Q: What does r2SCAN+U give for Cr8Mo7SbF48 (R-3)?
A: The bulk elastic modulus is 31 GPa.

Q: What does DFT-r2SCAN give for MgZnAl (P-62m)?
A: The Im ε_inter at ħω = 0.5 eV is 116, the Im ε_inter at ħω = 0.75 eV is 60, the Im ε_inter at ħω = 1 eV is 57, the Im ε_inter at ħω = 1.25 eV is 41, the Im ε_inter at ħω = 1.5 eV is 34 and the Im ε_inter at ħω = 2 eV is 26.